At the r²SCAN+rVV10 shifted to the HSE06 gap level, O₈SeTe₃ in P1̄, triclinic shows an onset of direct absorption at 1 per μm of 4.00 eV, a theoretical onset above band gap of 0.03 eV, an onset of direct absorption at 10 per μm of 4.43 eV, a direct absorption at 589 nm of 0.00 per μm and an efficiency of an ideal solar cell 0.5 μm thick by direct absorption of 0.0 %. At the r²SCAN+rVV10 shifted to the HSE06 gap level, C10H10BrNO3S in P-1 shows an onset of direct absorption at 1 per μm of 3.41 eV, a theoretical onset above band gap of 0.07 eV, an onset of direct absorption at 10 per μm of 3.51 eV, a direct absorption at 589 nm of 0.00 per μm and an efficiency of an ideal solar cell 0.5 μm thick by direct absorption of 1.5 %. At the r²SCAN+U shifted to the HSE06 gap level, Cl₆CoNaSc in P3̄1c, trigonal shows an onset of direct absorption at 1 per μm of 4.46 eV, a theoretical onset above band gap of 0.03 eV, an onset of direct absorption at 10 per μm of 5.21 eV, a direct absorption at 589 nm of 0.00 per μm and an efficiency of an ideal solar cell 0.5 μm thick by direct absorption of 0.0 %. According to r²SCAN+rVV10 shifted to the HSE06 gap, BrCl₂In in P1̄, triclinic has an onset of direct absorption at 1 per μm of 4.42 eV, a theoretical onset above band gap of 0.07 eV, an onset of direct absorption at 10 per μm of 4.82 eV, a direct absorption at 589 nm of 0.00 per μm and an efficiency of an ideal solar cell 0.5 μm thick by direct absorption of 0.0 %. At the r²SCAN shifted to the HSE06 gap level, Mg₃O₈P₂-III shows an onset of direct absorption at 1 per μm of 7.73 eV, a theoretical onset above band gap of 0.67 eV, an onset of direct absorption at 10 per μm of 8.73 eV, a direct absorption at 589 nm of 0.00 per μm and an efficiency of an ideal solar cell 0.5 μm thick by direct absorption of 0.0 %. According to r²SCAN+rVV10 shifted to the HSE06 gap, BaCl₄Zn in Pnna, orthorhombic has an onset of direct absorption at 1 per μm of 6.34 eV, a theoretical onset above band gap of 0.07 eV, an onset of direct absorption at 10 per μm of 6.87 eV, a direct absorption at 589 nm of 0.00 per μm and an efficiency of an ideal solar cell 0.5 μm thick by direct absorption of 0.0 %. At the r²SCAN+rVV10 shifted to the HSE06 gap level, C₁₂H₃₂Br₂CoO₁₀ in P1̄, triclinic shows an onset of direct absorption at 1 per μm of 6.47 eV, a theoretical onset above band gap of 1.60 eV, an onset of direct absorption at 10 per μm of 8.10 eV, a direct absorption at 589 nm of 0.00 per μm and an efficiency of an ideal solar cell 0.5 μm thick by direct absorption of 0.0 %. According to r²SCAN shifted to the HSE06 gap, C₂O₆RbTl in C2/c, monoclinic has an onset of direct absorption at 1 per μm of 3.84 eV, a theoretical onset above band gap of 0.53 eV, an onset of direct absorption at 10 per μm of 4.00 eV, a direct absorption at 589 nm of 0.00 per μm and an efficiency of an ideal solar cell 0.5 μm thick by direct absorption of 0.2 %. According to r²SCAN+rVV10 shifted to the HSE06 gap, Cs2ThBr4F2 in C2/m has an onset of direct absorption at 1 per μm of 5.68 eV, a theoretical onset above band gap of 0.36 eV, an onset of direct absorption at 10 per μm of 5.87 eV, a direct absorption at 589 nm of 0.00 per μm and an efficiency of an ideal solar cell 0.5 μm thick by direct absorption of 0.0 %. According to r²SCAN+rVV10 shifted to the HSE06 gap, Br₄InLi in P4̄2c, tetragonal has an onset of direct absorption at 1 per μm of 4.11 eV, a theoretical onset above band gap of 0.03 eV, an onset of direct absorption at 10 per μm of 4.60 eV, a direct absorption at 589 nm of 0.00 per μm and an efficiency of an ideal solar cell 0.5 μm thick by direct absorption of 0.0 %. At the r²SCAN+rVV10 shifted to the HSE06 gap level, C10H7N3O5Zn in Cc shows an onset of direct absorption at 1 per μm of 4.68 eV, a theoretical onset above band gap of 0.03 eV, an onset of direct absorption at 10 per μm of 4.72 eV, a direct absorption at 589 nm of 0.00 per μm and an efficiency of an ideal solar cell 0.5 μm thick by direct absorption of 0.0 %. According to r²SCAN+rVV10 shifted to the HSE06 gap, Br₈KRb₄Tl₃ in R3̄m, rhombohedral has an onset of direct absorption at 1 per μm of 4.49 eV, a theoretical onset above band gap of 0.12 eV, an onset of direct absorption at 10 per μm of 5.21 eV, a direct absorption at 589 nm of 0.00 per μm and an efficiency of an ideal solar cell 0.5 μm thick by direct absorption of 0.0 %. According to r²SCAN shifted to the HSE06 gap, K₂Mg₂O₇Si₂ in P3̄1m, trigonal has an onset of direct absorption at 1 per μm of 7.19 eV, a theoretical onset above band gap of 0.13 eV, an onset of direct absorption at 10 per μm of 8.36 eV, a direct absorption at 589 nm of 0.00 per μm and an efficiency of an ideal solar cell 0.5 μm thick by direct absorption of 0.0 %. According to r²SCAN shifted to the HSE06 gap, GdO₂SeY in P3m1, trigonal has an onset of direct absorption at 1 per μm of 3.98 eV, a theoretical onset above band gap of 0.78 eV, an onset of direct absorption at 10 per μm of 4.59 eV, a direct absorption at 589 nm of 0.00 per μm and an efficiency of an ideal solar cell 0.5 μm thick by direct absorption of 0.3 %. According to r²SCAN shifted to the HSE06 gap, CsF₅Te in Pnma, orthorhombic has an onset of direct absorption at 1 per μm of 6.61 eV, a theoretical onset above band gap of 0.22 eV, an onset of direct absorption at 10 per μm of 7.01 eV, a direct absorption at 589 nm of 0.00 per μm and an efficiency of an ideal solar cell 0.5 μm thick by direct absorption of 0.0 %. According to r²SCAN shifted to the HSE06 gap, Na₄O₈Pt₃ in R3̄m, rhombohedral has an onset of direct absorption at 1 per μm of 2.94 eV, a theoretical onset above band gap of 0.09 eV, an onset of direct absorption at 10 per μm of 4.19 eV, a direct absorption at 589 nm of 0.00 per μm and an efficiency of an ideal solar cell 0.5 μm thick by direct absorption of 4.2 %. According to r²SCAN shifted to the HSE06 gap, scheelite-type YVO4 in I41/a has an onset of direct absorption at 1 per μm of 4.52 eV, a theoretical onset above band gap of 0.12 eV, an onset of direct absorption at 10 per μm of 4.80 eV, a direct absorption at 589 nm of 0.00 per μm and an efficiency of an ideal solar cell 0.5 μm thick by direct absorption of 0.0 %. At the r²SCAN shifted to the HSE06 gap level, GaO₆TbTe in P312, trigonal (remark: 4f levels left out) shows an onset of direct absorption at 1 per μm of 5.49 eV, a theoretical onset above band gap of 0.30 eV, an onset of direct absorption at 10 per μm of 6.03 eV, a direct absorption at 589 nm of 0.00 per μm and an efficiency of an ideal solar cell 0.5 μm thick by direct absorption of 0.0 %. According to r²SCAN+U shifted to the HSE06 gap, CeF₆La in Amm2, orthorhombic has an onset of direct absorption at 1 per μm of 7.38 eV, a theoretical onset above band gap of 2.61 eV, an onset of direct absorption at 10 per μm of 9.72 eV, a direct absorption at 589 nm of 0.00 per μm and an efficiency of an ideal solar cell 0.5 μm thick by direct absorption of 0.0 %. According to r²SCAN shifted to the HSE06 gap, Cs₂Mo₃O₁₂Zr in C2/c, monoclinic has an onset of direct absorption at 1 per μm of 5.22 eV, a theoretical onset above band gap of 0.09 eV, an onset of direct absorption at 10 per μm of 5.38 eV, a direct absorption at 589 nm of 0.00 per μm and an efficiency of an ideal solar cell 0.5 μm thick by direct absorption of 0.0 %. According to r²SCAN+rVV10 shifted to the HSE06 gap, Cl₈Cu₂Mg₃ in C2/m, monoclinic has an onset of direct absorption at 1 per μm of 4.86 eV, a theoretical onset above band gap of 0.20 eV, an onset of direct absorption at 10 per μm of 5.39 eV, a direct absorption at 589 nm of 0.00 per μm and an efficiency of an ideal solar cell 0.5 μm thick by direct absorption of 0.0 %. At the r²SCAN+rVV10 shifted to the HSE06 gap level, C2H8ClN5O in P-1 shows an onset of direct absorption at 1 per μm of 5.85 eV, a theoretical onset above band gap of 0.10 eV, an onset of direct absorption at 10 per μm of 5.86 eV, a direct absorption at 589 nm of 0.00 per μm and an efficiency of an ideal solar cell 0.5 μm thick by direct absorption of 0.0 %. At the r²SCAN+U shifted to the HSE06 gap level, Cl₇Cs₄U in C2/m, monoclinic shows an onset of direct absorption at 1 per μm of 2.83 eV, a theoretical onset above band gap of 0.00 eV, an onset of direct absorption at 10 per μm of 6.41 eV, a direct absorption at 589 nm of 0.00 per μm and an efficiency of an ideal solar cell 0.5 μm thick by direct absorption of 5.9 %. According to r²SCAN+U shifted to the HSE06 gap, Ba₂FeInO₅ in Cmc2₁, orthorhombic has an onset of direct absorption at 1 per μm of 4.05 eV, a theoretical onset above band gap of 0.17 eV, an onset of direct absorption at 10 per μm of 4.27 eV, a direct absorption at 589 nm of 0.00 per μm and an efficiency of an ideal solar cell 0.5 μm thick by direct absorption of 0.0 %. At the r²SCAN+U shifted to the HSE06 gap level, VOF2 in P2 shows an onset of direct absorption at 1 per μm of 3.80 eV, a theoretical onset above band gap of 0.05 eV, an onset of direct absorption at 10 per μm of 6.01 eV, a direct absorption at 589 nm of 0.00 per μm and an efficiency of an ideal solar cell 0.5 μm thick by direct absorption of 0.3 %. At the r²SCAN+U shifted to the HSE06 gap level, MgMn₂Na₂O₆ in C2/m, monoclinic shows an onset of direct absorption at 1 per μm of 4.00 eV, a theoretical onset above band gap of 0.19 eV, an onset of direct absorption at 10 per μm of 4.08 eV, a direct absorption at 589 nm of 0.00 per μm and an efficiency of an ideal solar cell 0.5 μm thick by direct absorption of 0.0 %. At the r²SCAN+U shifted to the HSE06 gap level, Li3MnSbO6 in C2 shows an onset of direct absorption at 1 per μm of 4.33 eV, a theoretical onset above band gap of 0.12 eV, an onset of direct absorption at 10 per μm of 4.54 eV, a direct absorption at 589 nm of 0.00 per μm and an efficiency of an ideal solar cell 0.5 μm thick by direct absorption of 0.0 %. According to r²SCAN+rVV10 shifted to the HSE06 gap, CuAlCl4 in Pna21 has an onset of direct absorption at 1 per μm of 4.83 eV, a theoretical onset above band gap of 0.22 eV, an onset of direct absorption at 10 per μm of 6.06 eV, a direct absorption at 589 nm of 0.00 per μm and an efficiency of an ideal solar cell 0.5 μm thick by direct absorption of 0.0 %. According to r²SCAN+U shifted to the HSE06 gap, O₁₂P₄V in Pbcn, orthorhombic has an onset of direct absorption at 1 per μm of 3.10 eV, a theoretical onset above band gap of 0.16 eV, an onset of direct absorption at 10 per μm of 4.05 eV, a direct absorption at 589 nm of 0.00 per μm and an efficiency of an ideal solar cell 0.5 μm thick by direct absorption of 2.1 %. At the r²SCAN shifted to the HSE06 gap level, AlNOZn in Pmc2₁, orthorhombic shows an onset of direct absorption at 1 per μm of 3.91 eV, a theoretical onset above band gap of 0.46 eV, an onset of direct absorption at 10 per μm of 4.68 eV, a direct absorption at 589 nm of 0.00 per μm and an efficiency of an ideal solar cell 0.5 μm thick by direct absorption of 0.1 %.